We ran r2SCAN+U on Cu₃ZnFe₄O₁₂ in Im-3, #204 (remark: metallic, and in good metals electrons carry most of the heat) and found that its Pugh's ductility index (B/G) is 2.72, its P-wave velocity VP is 7.28 km/s, its shear wave velocity is 3.62 km/s, its average acoustic velocity is 4.06 km/s, its Debye temperature TD is 566 K and its theoretical minimum κL is 1.8 W/m-K.

When Zr₂Co₆B in Fm-3m, #225 is calculated with DFT-r2SCAN (remark: metallic, and in good metals electrons carry most of the heat), the Pugh's ductility index (B/G) is 2.32, the P-wave velocity VP is 6.22 km/s, the shear wave velocity is 3.26 km/s, the average acoustic velocity is 3.64 km/s, the Debye temperature TD is 476 K and the theoretical minimum κL is 1.4 W/m-K.

We ran DFT-r2SCAN on HfTaNb4 in C2/m (remark: metallic, and in good metals electrons carry most of the heat) and found that its Pugh's ductility index (B/G) is 5.76, its P-wave velocity VP is 4.26 km/s, its shear wave velocity is 1.60 km/s, its average acoustic velocity is 1.82 km/s, its Debye temperature TD is 204 K and its theoretical minimum κL is 0.59 W/m-K.

When As₂O₂Cl₆ in P2₁/c, #14 is calculated with r2SCAN+rVV10, the Pugh's ductility index (B/G) is 1.52, the P-wave velocity VP is 2.74 km/s, the shear wave velocity is 1.62 km/s, the average acoustic velocity is 1.79 km/s, the Debye temperature TD is 188 K and the theoretical minimum κL is 0.41 W/m-K.

When Sc₂AuSi₂ in C2/m, #12 is calculated with DFT-r2SCAN (remark: metallic, and in good metals electrons carry most of the heat), the Pugh's ductility index (B/G) is 1.90, the P-wave velocity VP is 5.61 km/s, the shear wave velocity is 3.12 km/s, the average acoustic velocity is 3.47 km/s, the Debye temperature TD is 396 K and the theoretical minimum κL is 0.97 W/m-K.

We ran DFT-r2SCAN on Cr₂TiS₄ in Cm, #8 and found that its Pugh's ductility index (B/G) is 1.53, its P-wave velocity VP is 5.86 km/s, its shear wave velocity is 3.46 km/s, its average acoustic velocity is 3.83 km/s, its Debye temperature TD is 444 K and its theoretical minimum κL is 1.1 W/m-K.

We ran DFT-r2SCAN on LaIrGeSi in Cmcm, #63 (remark: metallic, and in good metals electrons carry most of the heat) and found that its Pugh's ductility index (B/G) is 2.52, its P-wave velocity VP is 4.54 km/s, its shear wave velocity is 2.31 km/s, its average acoustic velocity is 2.59 km/s, its Debye temperature TD is 284 K and its theoretical minimum κL is 0.69 W/m-K.

When LiSi₂B in P4₂/nmc, #137 is calculated with DFT-r2SCAN, the Pugh's ductility index (B/G) is 1.17, the P-wave velocity VP is 9.85 km/s, the shear wave velocity is 6.23 km/s, the average acoustic velocity is 6.85 km/s, the Debye temperature TD is 871 K and the theoretical minimum κL is 2.3 W/m-K.

When Y₂Ir₂Si in C2/c, #15 is calculated with DFT-r2SCAN (remark: metallic, and in good metals electrons carry most of the heat), the Pugh's ductility index (B/G) is 3.27, the P-wave velocity VP is 4.31 km/s, the shear wave velocity is 2.01 km/s, the average acoustic velocity is 2.26 km/s, the Debye temperature TD is 249 K and the theoretical minimum κL is 0.64 W/m-K.

We ran DFT-r2SCAN on Na2Cd(SO4)2·4H2O in P21/c and found that its Pugh's ductility index (B/G) is 1.95, its P-wave velocity VP is 4.70 km/s, its shear wave velocity is 2.59 km/s, its average acoustic velocity is 2.89 km/s, its Debye temperature TD is 395 K and its theoretical minimum κL is 1.2 W/m-K.

We ran DFT-r2SCAN on La2NiZnGe4 in Amm2 (remark: metallic, and in good metals electrons carry most of the heat) and found that its Pugh's ductility index (B/G) is 1.80, its P-wave velocity VP is 4.66 km/s, its shear wave velocity is 2.63 km/s, its average acoustic velocity is 2.92 km/s, its Debye temperature TD is 319 K and its theoretical minimum κL is 0.74 W/m-K.

We ran DFT-r2SCAN on T′-Nd2CuO4 in I4/mmm and found that its Pugh's ductility index (B/G) is 2.20, its P-wave velocity VP is 5.78 km/s, its shear wave velocity is 3.07 km/s, its average acoustic velocity is 3.43 km/s, its Debye temperature TD is 428 K and its theoretical minimum κL is 1.2 W/m-K.